{"formula": "osmium (0001)/rutile-type germanium dioxide (110)", "xc": "r2SCAN+rVV10 with HSE06 band edges", "n-type SBH [eV]": 1.20}